Simulation summary

When trigonal PbZnSSe (P3m1) is calculated with PET-OMat-S (machine-learned potential), the unit cell volume (4 atoms) is 117.1 Å³. When wurtzite zinc selenide is calculated with PBE+U, the volume of the unit cell (4 atoms) is 94.49 Å³. We ran r2SCAN on hexagonal scandia (P6₃/mmc) and found that its unit cell volume is 123.6 Å³ and its number of atoms in the cell is 10. We ran r2SCAN on Cu2TiO4 (P-1) and found that its unit cell volume (Z = 4) is 294.0 Å³. When Ta5Cu3 (P4/mmm) is calculated with PET-OMAD-S (machine-learned potential), the cell volume V (8 atoms) is 122.7 Å³. We ran r2SCAN on hexagonal cesium tetrafluoroaluminate (P6̄2m) and found that its unit cell volume (Z = 3) is 288.4 Å³ and its volume per atom is 16.02 Å³. We ran r2SCAN+rVV10 on YAu3S3 (Fddd) and found that its volume of the conventional unit cell (112 atoms) is 2501 Å³. We ran PET-OMat-S (machine-learned potential) on cubic Ru₂NiAl (Fm3̄m) and found that its volume of the unit cell (16 atoms) is 208.0 Å³. When hexagonal YVB₄ (P6/mmm) is calculated with PBEsol, the volume of the conventional unit cell (6 atoms) is 56.84 Å³. We ran r2SCAN on Ti2InSi (P4/mmm) and found that its volume of the conventional unit cell is 66.56 Å³ and its number of atoms in the cell is 4. When rhombohedral Rb₇Na₃Er₄GeF₂₄ (R3) is calculated with r2SCAN+rVV10, the cell volume (hexagonal axes, 117 atoms) is 2003 Å³. When trigonal NaSc₃Hf₂N₆ (P3̄m1) is calculated with r2SCAN, the cell volume V (Z = 1) is 143.6 Å³ and the volume per atom is 11.97 Å³.